Q: What does DFT (r2SCAN) give for C14 Laves phase Mg₂Cu₃Si?
A: The superconducting critical temperature T_c at μ* = 0.10 is 0.00 K and the superconducting critical temperature T_c at μ* = 0.16 is 0.00 K.

Q: What does PBEsol+SOC give for Mg₂Pt₅B [I4mm]?
A: The superconducting critical temperature T_c at μ* = 0.10 is 0.00 K and the superconducting critical temperature T_c at μ* = 0.16 is 0.00 K.

Q: What does DFT (r2SCAN) give for LaRu₂Ge₂ [I4/mmm]?
A: The superconducting critical temperature T_c at μ* = 0.10 is 0.00 K and the superconducting critical temperature T_c at μ* = 0.16 is 0.00 K.

Task: estimate the DFT (r2SCAN) result for CaRhIn [Pnma].
Answer: superconducting critical temperature T_c at μ* = 0.10 0.00 K and superconducting critical temperature T_c at μ* = 0.16 0.00 K